1. Fe1 Mn1 Ti4 (space group P4/mmm): DFT (r2SCAN) plasma frequency 3.20 eV, rms Fermi velocity 3.64 ×10⁵ m/s, resistivity times mean free path 18.4 ×10⁻¹⁶ Ω m², lowest plasma frequency 2.34 eV, highest plasma frequency 3.55 eV, resistivity times mean free path along best axis 14.9 ×10⁻¹⁶ Ω m²
2. C$_{7}$H$_{9}$FN$_{2}$O$_{2}$ (space group P$\bar{1}$): r2SCAN+rVV10 shifted to the HSE06 gap refractive index at long wavelengths 1.68, electronic permittivity 2.83, refractive index at 589 nm 1.72, birefringence at long wavelengths 0.355, birefringence at 589 nm 0.404, Abbe number 26
3. Co2 O8 Pa1 U1 (space group I$\bar{4}$m2): r2SCAN+U site moments (Pa) 0.08 μB, site moments (U) -0.13 μB
4. Cd1 Cl6 In2 Mg1 (space group P4mm): r2SCAN+rVV10 volume 25.9 Å³ per atom
5. orthorhombic La2CoO4 (space group Cmce): r2SCAN+U elastic constant (C11) 214 GPa, elastic constant (C12) 97.9 GPa, elastic constant (C13) 86.4 GPa, elastic constant (C22) 242 GPa, elastic constant (C23) 113 GPa, elastic constant (C33) 177 GPa
6. wurtzite-derived Mg$_{2}$PN$_{3}$: DFT (r2SCAN) rms displacement along one axis at 298 K (Mg) 0.074 Å, rms displacement along one axis at 298 K (P) 0.052 Å, rms displacement along one axis at 298 K (N) 0.069 Å
7. C$_{8}$H$_{12}$BClN$_{4}$Se$_{2}$Zn (space group P$\bar{1}$): r2SCAN with spin–orbit coupling valence spin splitting 0.00 meV, valence spin splitting coefficient α 0.00 eV Å, conduction spin splitting 0.00 meV, conduction spin splitting coefficient α 0.00 eV Å
8. stannite Cu2CdSiTe4 (space group I-42m): HSE06 with spin–orbit coupling undoped conductivity over relaxation time (600 K) 0.00012 ×10¹⁸ per Ω m s, undoped conductivity over relaxation time (900 K) 0.0078 ×10¹⁸ per Ω m s
9. Pd3NiGe4 (space group Pm): vdW-DF3-opt1 density of states within about 0.4 eV of the Fermi level 0.309 states/eV per atom
10. Ba2Bi2O2Se3 (space group C2/m): r2SCAN+rVV10 rms displacement at 298 K (O, a) 0.109 Å, rms displacement at 298 K (O, b) 0.103 Å, rms displacement at 298 K (O, c) 0.102 Å, rms displacement at 298 K (Se, a) 0.111 Å, rms displacement at 298 K (Se, b) 0.099 Å, rms displacement at 298 K (Se, c) 0.137 Å
11. interface between ErH2 and 3C-SiC(100): DFT (r2SCAN) interface energy 1.96 J/m²
12. zincblende ZnS, migration of the Ag interstitial, +1 charge state: hybrid DFT (HSE06) (remark: this method missed its lab check) migration barrier (in all three dimensions) 0.29 eV